Computed values

1. Cd5Zn2S6Se in R3m: PET-OMAD-S (machine-learned potential) unit cell volume (hexagonal axes, 42 atoms) 990.4 Å³, volume per atom 23.58 Å³
2. Fe$_3$Ga$_4$ in C2/m, #12: DFT-r2SCAN unit cell volume (Z = 6) 575.4 Å³
3. NiPt in C2/m, #12: DFT-r2SCAN unit cell volume 53.55 Å³, number of atoms in the cell 4
4. La$_6$Sn$_3$O$_2$ in I4/mmm, #139: DFT-HSE06 unit cell volume (Z = 2) 639.6 Å³
5. HfZrNbN$_3$ in Fmm2, #42: revPBE unit cell volume (24 atoms) 282.0 Å³, volume per atom 11.75 Å³
6. Rb4Gd2MgHfO8 in Cmcm: r²SCAN+rVV10 unit cell volume 1022 Å³, number of formula units Z 4, volume per atom 15.97 Å³
7. Li$_2$O$_3$ in Pn$\bar{3}$m, #224: DFT-r2SCAN unit cell volume (Z = 2) 86.43 Å³
8. MoPd$_6$Zn in P4/mmm, #123: DFT-PBEsol unit cell volume 115.1 Å³, number of atoms in the cell 8